Computed values

Crystal & Symmetry & Functional & Result \\
\hline
monoclinic Mn$_{5}$CuBr$_{12}$ & C2/m, #12 & r²SCAN+U+rVV10 & largest magnetic moment from the spin density integrated over an atomic sphere 4.55 Bohr magnetons \\
HfTiSb & Pnma & r²SCAN & largest magnetic moment from the spin density integrated over an atomic sphere 0.56 Bohr magnetons \\
Cr5FeIr6 & Immm & r²SCAN & largest magnetic moment from the spin density integrated over an atomic sphere 3.04 Bohr magnetons \\
Li2UV2S6 & C2/m & r²SCAN & largest magnetic moment from the spin density integrated over an atomic sphere 1.91 Bohr magnetons \\
tetragonal Ir$_{4}$NiLa$_{2}$Sb$_{3}$ & P$\bar{4}$m2, #115 & r²SCAN & largest magnetic moment from the spin density integrated over an atomic sphere 0.71 Bohr magnetons \\
tetragonal In$_{3}$Ti$_{4}$Hf & P4/mmm, #123 & r²SCAN & largest magnetic moment from the spin density integrated over an atomic sphere 0.78 Bohr magnetons \\
NbVGa & Imma & r²SCAN & largest magnetic moment from the spin density integrated over an atomic sphere 0.69 Bohr magnetons; altermagnetic stabilisation energy, min E$_{other}$ − min E$_{AM}$ -4.4 meV per magnetic atom \\
cubic Mn$_{4}$Be$_{3}$Ge$_{3}$O$_{12}$Se & P$\bar{4}$3n, #218 & r²SCAN+U & largest magnetic moment from the spin density integrated over an atomic sphere 4.10 Bohr magnetons; mean spin splitting ⟨ΔE$_{s}$⟩ of the filled bands (topmost 1 eV) 0.001 eV; mean spin-splitting energy over the first 1 eV of the unoccupied bands 0.00 eV \\
orthorhombic NpY$_{2}$O$_{6}$ & Immm, #71 & r²SCAN+U & largest magnetic moment from the spin density integrated over an atomic sphere 1.12 Bohr magnetons \\
monoclinic V$_{4}$P$_{3}$ & C2/m, #12 & r²SCAN & largest magnetic moment from the spin density integrated over an atomic sphere 1.25 Bohr magnetons \\
cubic SnCoV$_{6}$ & Pm$\bar{3}$, #200 & r²SCAN & largest magnetic moment from the spin density integrated over an atomic sphere 1.34 Bohr magnetons \\
Ca6Ni5O15 & P21 & r²SCAN+U & largest magnetic moment from the spin density integrated over an atomic sphere 0.93 Bohr magnetons; mean spin splitting ⟨ΔE$_{s}$⟩ of the filled bands (topmost 1 eV) 0.005 eV; mean spin-splitting energy over the first 1 eV of the unoccupied bands 0.005 eV; altermagnetic stabilisation energy, min E$_{other}$ − min E$_{AM}$ -0.1 meV per magnetic atom \\
tetragonal VSrH$_{2}$O & I4/mcm, #140 & r²SCAN & largest magnetic moment from the spin density integrated over an atomic sphere 1.77 Bohr magnetons; mean spin splitting ⟨ΔE$_{s}$⟩ of the filled bands (topmost 1 eV) 0.001 eV; mean spin-splitting energy over the first 1 eV of the unoccupied bands 0.037 eV; altermagnetic stabilisation energy, min E$_{other}$ − min E$_{AM}$ 63 meV per magnetic atom \\
ZnCoGe2O6 & P21/c & r²SCAN+U & largest magnetic moment from the spin density integrated over an atomic sphere 2.62 Bohr magnetons; altermagnetic stabilisation energy, min E$_{other}$ − min E$_{AM}$ -2.3 meV per magnetic atom \\
orthorhombic Nb$_{3}$Ti$_{5}$ & Pmm2, #25 & r²SCAN & largest magnetic moment from the spin density integrated over an atomic sphere 0.92 Bohr magnetons; altermagnetic stabilisation energy, min E$_{other}$ − min E$_{AM}$ -53 meV per magnetic atom \\
Ti3Mn2Au & P4/mmm & r²SCAN & largest magnetic moment from the spin density integrated over an atomic sphere 2.77 Bohr magnetons \\
hexagonal Pt$_{6}$Pd$_{2}$Co & P$\bar{6}$m2, #187 & r²SCAN & largest magnetic moment from the spin density integrated over an atomic sphere 2.30 Bohr magnetons \\
Sr$_2$FeHfO$_6$ & No. 225 & r²SCAN+U & largest magnetic moment from the spin density integrated over an atomic sphere 3.57 Bohr magnetons \\
monoclinic InCe$_{2}$Br$_{8}$ & C2/m, #12 & r²SCAN+U & largest magnetic moment from the spin density integrated over an atomic sphere 1.03 Bohr magnetons \\
tetragonal Al$_{4}$FeMn & P4/mmm, #123 & r²SCAN & largest magnetic moment from the spin density integrated over an atomic sphere 2.89 Bohr magnetons \\
cubic FeNi$_{3}$Te$_{4}$ & P$\bar{4}$3m, #215 & r²SCAN & largest magnetic moment from the spin density integrated over an atomic sphere 2.91 Bohr magnetons \\
orthorhombic Zn$_{4}$CoY & Pmma, #51 & r²SCAN & largest magnetic moment from the spin density integrated over an atomic sphere 0.89 Bohr magnetons \\
orthorhombic Mn$_{2}$O$_{3}$F & Amm2, #38 & r²SCAN+U & largest magnetic moment from the spin density integrated over an atomic sphere 3.23 Bohr magnetons \\
GeVMoO6 & Pc & r²SCAN+U & largest magnetic moment from the spin density integrated over an atomic sphere 1.06 Bohr magnetons; mean spin splitting ⟨ΔE$_{s}$⟩ of the filled bands (topmost 1 eV) 0.014 eV; mean spin-splitting energy over the first 1 eV of the unoccupied bands 0.014 eV; altermagnetic stabilisation energy, min E$_{other}$ − min E$_{AM}$ 11 meV per magnetic atom \\
tetragonal Pd$_{12}$Mn$_{3}$Mg & P4/mmm, #123 & r²SCAN & largest magnetic moment from the spin density integrated over an atomic sphere 4.19 Bohr magnetons \\
tetragonal Al$_{2}$CoFe & P4/mmm, #123 & r²SCAN & largest magnetic moment from the spin density integrated over an atomic sphere 2.10 Bohr magnetons \\
orthorhombic SnCo$_{2}$La$_{2}$C & Immm, #71 & r²SCAN & largest magnetic moment from the spin density integrated over an atomic sphere 0.86 Bohr magnetons \\
rhombohedral RhCa$_{3}$KO$_{6}$ & R$\bar{3}$c, #167 & r²SCAN & largest magnetic moment from the spin density integrated over an atomic sphere 0.90 Bohr magnetons; mean spin splitting ⟨ΔE$_{s}$⟩ of the filled bands (topmost 1 eV) 0.011 eV; mean spin-splitting energy over the first 1 eV of the unoccupied bands 0.002 eV; altermagnetic stabilisation energy, min E$_{other}$ − min E$_{AM}$ 4.7 meV per magnetic atom \\
hexagonal Mn$_{5}$La$_{12}$C$_{15}$ & P$\bar{6}$2m, #189 & r²SCAN & largest magnetic moment from the spin density integrated over an atomic sphere 1.72 Bohr magnetons \\
tetragonal FeSrF$_{4}$ & I4/mcm, #140 & r²SCAN+U & largest magnetic moment from the spin density integrated over an atomic sphere 3.45 Bohr magnetons; altermagnetic stabilisation energy, min E$_{other}$ − min E$_{AM}$ -0.2 meV per magnetic atom \\
monoclinic FeFrCl$_{3}$ & C2/c, #15 & r²SCAN+U+rVV10 & largest magnetic moment from the spin density integrated over an atomic sphere 3.60 Bohr magnetons; altermagnetic stabilisation energy, min E$_{other}$ − min E$_{AM}$ -1.1 meV per magnetic atom \\
ZnMnGa4S8 & P-4 & r²SCAN & largest magnetic moment from the spin density integrated over an atomic sphere 4.18 Bohr magnetons \\